Rh2Al3 (P-3m1); r2SCAN meta-GGA; lowest Γ-point phonon frequency excluding acoustic modes (imaginary reported as negative): 170.1 1/cm
Ba2BN2Br (R-3m), same cell size and shape as Ba2BN2Cl; DFT (PBEsol); lowest Γ-point phonon frequency excluding acoustic modes (imaginary reported as negative): 41.41 1/cm; average high-frequency dielectric constant: 3.951; direction-averaged n(0): 1.988; double refraction (ne − no): 0.038
Sr2SeH2 (I4/mmm); HSE06 hybrid DFT; calculated energy gap: 3.1 eV
film of tetragonal ZrSiSe(001) on hexagonal NbB2(0001); r²SCAN+rVV10; work of separation per unit area: 2.33 J/m²; shortest interfacial contact distance: 2.51 Å; V_CPD: 0.319 eV
KCrSnO4 (Pm); HSE06 hybrid DFT; calculated energy gap: 4.2 eV
La4ScGa5 (P4/mmm); r2SCAN meta-GGA; ε′(633 nm): -3.4; imaginary part of the dielectric constant at a wavelength of 633 nm: 26
CaPt2GaSn (P4/nmm); r2SCAN meta-GGA; ε′(633 nm): -11; imaginary part of the dielectric constant at a wavelength of 633 nm: 9.7
NaPr(SeO4)2 (P-1), O_i, chemical potentials set by the host's decomposition products; r²SCAN with HSE06 band edges; formation energy for EF in the middle of the band gap: 2.51 eV